Computed values

rock-salt silver iodide | HSE06 | computed band gap: 1.74 eV [lab value: AgI (wurtzite, P63mc): band gap 2.8 eV (300 K)]
YNbPd2Sn2 (I-42d) | r²SCAN | computed band gap: 0.80 eV
TiBeK$_2$O$_4$ (P2$_1$) | GW (G0W0@r2SCAN) | computed band gap: 7.39 eV
Ba11Ta4V4O31 (R-3m) | r²SCAN | computed band gap: 3.63 eV
TiMoCu2 (P-6m2), on the lattice of TiTaCu2 | WC | computed band gap: 0.00 eV
ThLaO$_2$N (P3m1) | HSE06 | computed band gap: 3.78 eV
cubic strontium fluoride | PBE | computed band gap: 6.71 eV
ordered Cd$_{0.25}$Hg$_{0.75}$S (Cm) | PBE | computed band gap: 0.00 eV
Al$_4$NiRhCu$_2$ (Pmm2) | LDA | computed band gap: 0.00 eV
GaB3As4 (P-43m) | PBEsol | computed band gap: 0.34 eV
Sn$_3$Ni$_4$Zr$_4$Sb (P$\bar{4}$3m) | r²SCAN | computed band gap: 0.00 eV
SnTiBa$_2$O$_6$ (P4mm), uniaxial strain ∥ [110]: +1.5% | PBEsol | computed band gap: 2.38 eV
SnCoNb (F$\bar{4}$3m) | HSE06 with spin-orbit coupling | computed band gap: 1.41 eV
CsHI$_2$Cl$_2$ (C2/m) | vdW-DF-cx | computed band gap: 1.55 eV
GaCd$_3$Sb$_3$ (P$\bar{1}$) | r2SCAN+rVV10 | computed band gap: 0.00 eV
lead zinc tungstate (Pb$_2$ZnWO$_6$) (R3) | r2SCAN+rVV10 | computed band gap: 2.78 eV
MoTl$_3$Cl$_5$ (Aem2) | r2SCAN+U+rVV10 | computed band gap: 2.58 eV
InLiSi$_2$As$_4$ (Pc) | HSE06 | computed band gap: 1.60 eV
ordered Ge$_{0.5}$Si$_{0.5}$O$_2$ (Pc) | revPBE+D3(BJ) | computed band gap: 4.88 eV
Ba2SrWO6 (C2/m) | HSE06 | computed band gap: 4.32 eV
NiNaK$_2$F$_6$ (Fm$\bar{3}$m) | r²SCAN | computed band gap: 0.74 eV
K3MoO4F (R3m) | HSE06 | computed band gap: 6.18 eV
NiLiCl$_3$ (Fddd) | r2SCAN+U | computed band gap: 3.29 eV
Mo$_2$VP (P4$_2$/mmc) | r²SCAN | computed band gap: 0.00 eV